Calculated properties

With r2SCAN+rVV10, we obtain for Ca5Sb3F [No. 140] (at 600 K) an a-axis κ_ph within one 100 nm crystallite of 0.64 W/m-K, a single-grain lattice thermal conductivity κ_l (b axis, 100 nm grain) of 0.64 W/m-K and an intragranular κ_lat along the c axis (grain size 100 nm) of 0.71 W/m-K.
With MACE-MPA-0 (machine-learned potential), we obtain for BeMg4Se2Te3 [No. 44] an incompressibility of 49 GPa.
Calculations on Ga2In3Ni4 [No. 12] with r²SCAN yield a Ga 4s orbital occupancy per atom of 1.2, an E_F-referenced center of mass of the occupied Ga 4s partial DOS of -6.75 eV, a Ga 4p orbital occupancy per atom of 2.3 and an E_F-referenced center of mass of the occupied Ga 4p partial DOS of -4.00 eV.
With r²SCAN, we obtain for KCdN3O6 [No. 146] (remark: signs depend on the cell's orientation) a piezoelectric stress coefficient e11 of 0.21 C/m2, a piezoelectric stress coefficient e14 of 0.02 C/m2, a piezoelectric stress coefficient e15 of -0.14 C/m2, a piezoelectric stress coefficient e22 of -0.01 C/m2, a piezoelectric stress coefficient e31 of -0.07 C/m2 and a piezoelectric stress coefficient e33 of -0.20 C/m2.
Calculations on KNaCmNbO5 [No. 129] with r²SCAN yield an E_f of -2.85 eV per atom.
With r²SCAN, we obtain for Zn4Ca2Ba [No. 71] an optical absorption per unit volume of a small spherical particle in water between 400 and 700 nm of 38 μm²/μm³ and an optical absorption per unit volume of a small spherical particle in water between 700 and 1350 nm of 5.6 μm²/μm³.
With r²SCAN, we obtain for Ba2Au5Al5 [Amm2] an average net Bader charge per Ba atom of 1.30 e, an average net Bader charge per Au atom of -1.99 e and an average net Bader charge per Al atom of 1.47 e.
With r2SCAN+SOC, we obtain for holes in the valence band of MgSrGe [No. 62] (remark: The undoped crystal's own electrons and holes change the coefficient by 10 μV/K or more up to 10¹⁹ per cm³ at 600 K and up to 10²⁰ at 900 K, and the second set's often at heavier doping and lower temperature too. Those values, of which some even have their sign reversed, hang on the gap, and on giving electrons and holes the same relaxation time. r2SCAN usually makes a gap too narrow. HSE06 gives these bands a gap of 0.35 eV) a Seebeck coefficient at 900 K and a carrier concentration of 1e+18 cm⁻³ of -48 μV K⁻¹, a Seebeck coefficient at 900 K and a carrier concentration of 1e+19 cm⁻³ of 26 μV K⁻¹, a Seebeck coefficient at 900 K and a carrier concentration of 1e+20 cm⁻³ of 211 μV K⁻¹ and a Seebeck coefficient at 900 K and a carrier concentration of 1e+21 cm⁻³ of 96 μV K⁻¹.
Calculations on La3NiSn2 [Pnma] with PBEsol+DMFT at 600 K with a fixed double counting, paramagnetic yield a paramagnetic DMFT band gap of 0.0 eV, a ratio of the DMFT effective mass to the band mass of 1.05, a DMFT Sommerfeld coefficient per mole of formula units of 18.4 mJ/(mol K²), a largest single-axis instantaneous local moment from dynamical mean-field theory of 1.01 μB and a largest dynamically screened local magnetic moment along a single axis in the paramagnetic phase (DMFT) of 0.06 μB.
With r2SCAN+rVV10, we obtain for Ga4LiI5 [No. 79] a m*_DOS (electrons) of 0.85 m₀, a 300 K effective density of conduction-band states N_C of 2e+19 per cm³, an energy separation between the two lowest conduction bands of 0.48 eV, a hole effective mass of 0.50 m₀, a hole DOS effective mass of 2.1 m₀ and a N_V (300 K) of 7.5e+19 per cm³.
With r2SCAN+U+rVV10, we obtain for Ni(N2H5)2(SO4)2 (nickel hydrazinium sulfate) [No. 2] a mean atoms-in-molecules (AIM) basin volume for Ni of 8.9 Å³, a mean atoms-in-molecules (AIM) basin volume for N of 10.9 Å³, a mean atoms-in-molecules (AIM) basin volume for H of 2.5 Å³, a mean atoms-in-molecules (AIM) basin volume for S of 3.6 Å³ and a mean atoms-in-molecules (AIM) basin volume for O of 15.0 Å³.
Calculations on HfRhAuZn [I-4m2] with r²SCAN yield a dip position in the reflection spectrum of 420 nm and a reflectance at the local minimum of the reflection spectrum of 46 %.